Calculated properties

At the r2SCAN level, potassium-intercalated graphite (KC₈) shows a B_0 of 111 GPa.
At the PBEsol level, B2 CoGa ([001] axis strained uniaxially by +2%) (remark: doubtful: the average over energy may be far from the value at the Fermi level itself, and can even change the other way) shows a density of states within about 0.2 eV of the Fermi energy of 0.618 states/eV per atom and an avg. Fermi velocity v_F of 2.840 10⁵ m/s.